r²SCAN+rVV10 run on MgNiIn4Al4F30 (P-1) finished: total magnetic moment = 0.00 μB per formula unit
r²SCAN run on Rb2PdTe2 (Immm) finished: net magnetic moment = 0.00 μB per formula unit
r²SCAN+rVV10 run on Ca₄MgN (Cmcm) (remark: the magnetic order is undecided) finished: total spin moment per formula unit = 0.28 μB
HSE run on 1T-CrTe2 (P-3m1) finished: total spin moment per formula unit = 2.66 μB
r²SCAN run on Rb₂NiP₂ (I4/m) (remark: the magnetic order is undecided) finished: magnetic moment = 0.00 μB per formula unit
GGA-PBEsol run on Ru₂Ni₃Cu₂ (R3m) (remark: doubtful; another spin order may be lower) finished: magnetic moment per formula unit = 0.66 μB
PBEsol+SOC run on U₂Ni₂Sn (P4/mbm) (remark: other calculations of this phase find no net moment) finished: magnetic moment = 1.41 μB per formula unit
r²SCAN run on Na₃Tl (I4/mmm) finished: total spin moment = 0.00 μB/formula unit